First-principles data

At the HSE06 level, AuInTe₂ [I4̄2m, No. 121] shows a volume of the conventional unit cell of 568.6 Å³ and a number of formula units Z of 4.
At the HSE06 level, orthorhombic antiperovskite Ca₃SiO [Pnma, No. 62] shows a unit cell volume of 417.0 Å³ and a number of formula units Z of 4.
According to rVV10, SbSe₂ [C2/m, No. 12] has a unit cell volume (12 atoms) of 353.5 Å³.
At the HSE06 level, Ge2VO6 [C2/c] shows a cell volume V (Z = 4) of 454.3 Å³.
At the SG4 level, Rh₃In [Pm3̄m, No. 221] shows a conventional cell volume (4 atoms) of 59.41 Å³.
According to PET-OMat-S+D3(BJ) (machine-learned potential), HfO2 [Pca21] has a unit cell volume of 132.8 Å³, a number of formula units Z of 4 and a volume per atom of 11.06 Å³.
At the BEEF-vdW level, CdCu₂SiSe₄ [I4̄2m, No. 121] shows a unit cell volume (16 atoms) of 379.3 Å³ and a volume per atom of 23.70 Å³.
At the PET-OMat-S (machine-learned potential) level, Pt₂CuGa [P4/mmm, No. 123] shows a volume of the conventional unit cell of 57.46 Å³ and a number of formula units Z of 1.
According to r2SCAN+U+rVV10, Cu₅TaO₆ [C2/m, No. 12] has a cell volume V of 282.2 Å³, a number of formula units Z of 2 and a volume per atom of 11.76 Å³.
At the SevenNet-l3i5 (machine-learned potential) level, TaSiC₂ [P3m1, No. 156] shows a conventional cell volume of 197.3 Å³ and a number of atoms in the cell of 16.
At the r2SCAN level, Ni₂Sn [P6₃/mmc, No. 194] shows a volume of the unit cell (Z = 2) of 81.77 Å³.
At the r2SCAN level, CaMn₅Al₇ [Imm2, No. 44] shows a volume of the unit cell (Z = 2) of 414.4 Å³.